First-principles data

formula  symmetry  case  theory  result
monoclinic CaGaP2O8  #12  lattice parameters set to BaGaP2O8 values  LAK  near-Fermi-level density of states (DOS, window half-width ≈ 0.4 eV) 0.657 states/eV per atom
trigonal Sn4SSe6Te  #156  -  LDA  near-Fermi-level density of states (DOS, window half-width ≈ 0.4 eV) 0.170 states/eV per atom
Sc6Al2CO  Fm-3m  Ga substituting for Al, 1 in 8  r²SCAN+D3(BJ)+SOC  near-Fermi-level density of states (DOS, window half-width ≈ 0.4 eV) 0.443 states/eV per atom
tetragonal KNa2NiO2  #139  manganese-for-nickel substitution (MnNi), 1/5 substitution  PBEsol  near-Fermi-level density of states (DOS, window half-width ≈ 0.4 eV) 0.387 states/eV per atom; spin polarization near EF -94.63 %; total magnetization of the cell 8 Bohr magnetons
hexagonal antiperovskite NaBa3N  -  -  WC  near-Fermi-level density of states (DOS, window half-width ≈ 0.4 eV) 0.828 states/eV per atom
tetragonal Pt3Al  #140  lithium-for-aluminum substitution (LiAl), 25% Li doping  r²SCAN+SOC  near-Fermi-level density of states (DOS, window half-width ≈ 0.4 eV) 0.641 states/eV per atom
Mg2Ge  P31m  Li substituting for Mg (4-fold site), 1 in 18  r²SCAN+rVV10  near-Fermi-level density of states (DOS, window half-width ≈ 0.4 eV) 0.209 states/eV per atom
hexagonal ScHfPd4Ga2  #187  zirconium-for-hafnium substitution (ZrHf), 1/4 substitution  r2SCAN  near-Fermi-level density of states (DOS, window half-width ≈ 0.4 eV) 0.516 states/eV per atom